Calculations on MoCo5 (space group Cmmm, #65) ((100) biaxial strain, ε∥ = +3%, ε⊥ = 0) with r²SCAN yield a net moment of 1.4 μB per atom.

With r2SCAN+U, we obtain for Ni8Rh15VO32 (space group Cm, #8) (remark: the magnetic order is undecided) a net moment of 0.1 μB per atom.

Calculations on Ba6IrPd2Au (space group R3, #146) with r²SCAN yield a net moment of 0.0 μB per atom.

With LDA+U, we obtain for ScAgCu2F8 (space group I-4, #82) (remark: doubtful) a net moment of 0.0 μB per atom.

Calculations on BaSrLaRuO6 (space group R3, #146) with GAM (remark: not the ground state) yield a net moment of 0.3 μB per atom.

Calculations on Y5PuS6 (space group C2/m, #12) with r²SCAN yield a net moment of 0.0 μB per atom.

Calculations on AgMnVCl6 (space group P-31c, #163) with r2SCAN+U yield a net moment of 0.8 μB per atom.

With r²SCAN, we obtain for Ti2Pt2GaAl (space group P-6m2, #187) a net moment of 0.0 μB per atom.

With r2SCAN+rVV10, we obtain for NdYBr3 (space group C2/m, #12) (remark: 4f moments left out) a net moment of 0.0 μB per atom.

With optB88-vdW, we obtain for K2CoF2Br2 (space group C2/m, #12) ((001) biaxial strain, ε∥ = +2%, ε⊥ = 0) a net moment of 0.4 μB per atom.

With r²SCAN, we obtain for VRh8 (space group I4/mmm, #139) a net moment of 0.0 μB per atom.

With r²SCAN, we obtain for Ti6CrCo5 (space group Cmmm, #65) a net moment of 0.3 μB per atom.

With r²SCAN, we obtain for ReSbO6 (space group P2_1/m, #11) a net moment of 0.0 μB per atom.

With r²SCAN, we obtain for CsKPd (space group Pnma) a net moment of 0.0 μB per atom.

Calculations on Ag5Pt4Ni (space group Pmmm, #47) with r2SCAN+rVV10 yield a net moment of 0.1 μB per atom.

With WC, we obtain for MnFe3PtNi3 (space group P4mm) a net moment of 1.8 μB per atom.

With r2SCAN+U+rVV10, we obtain for Li2SnVBr6 (space group R3, #146) a net moment of 0.0 μB per atom.

As measured, GdFeO3 (Pnma) has a saturation moment per atom of 0.0098 μB (orthoferrite, in a saturating field, weak ferromagnetic moment of canted antiferromagnet). Calculations on GdFeO3 (space group Pnma) with B3LYP (remark: in its own antiferromagnetic order) yield a net moment of 0.0 μB per atom.

Calculations on Co2NiPdAl4 (space group R-3m, #166) with r²SCAN yield a net moment of 0.3 μB per atom.

With r²SCAN, we obtain for CaRhAl (space group Pbcm, #57) a net moment of 0.0 μB per atom.

With r²SCAN, we obtain for ScCoZn (space group Pnma, #62) a net moment of 0.0 μB per atom.

With r²SCAN, we obtain for RbAlO2 (rubidium aluminate) (space group Fd-3m, #227) a net moment of 0.0 μB per atom.

Calculations on NbNi3 (space group Pm-3m, #221) with WC (remark: doubtful: the smearing may have much effect on the result) yield a net moment of 0.0 μB per atom.

With r²SCAN, we obtain for Ti5VZn2 (space group I4/mmm) a net moment of 0.3 μB per atom.

Calculations on CoIr2Pd2 (space group I4/mmm) with r²SCAN (remark: doubtful: two programs disagree under PBEsol) yield a net moment of 0.8 μB per atom.

With r2SCAN+rVV10, we obtain for LaPdCu2 (space group Pnma, #62) a net moment of 0.0 μB per atom.

Calculations on Ti2FeB2 (space group Cmmm, #65) with r²SCAN yield a net moment of 0.0 μB per atom.

Calculations on NaPuBr4 (space group C2/m, #12) with r2SCAN+rVV10 yield a net moment of 0.0 μB per atom.

With r²SCAN, we obtain for Sc3Al5O12 (space group R-3, #148) a net moment of 0.0 μB per atom.

Calculations on LaYNpO6 (space group P-31c, #163) with r2SCAN+U yield a net moment of 0.1 μB per atom.

Calculations on NbNiB (space group Pnma, #62) with r²SCAN yield a net moment of 0.0 μB per atom.

Calculations on VCo3 (space group P6_3/mmc, #194) with LDA yield a net moment of 0.0 μB per atom.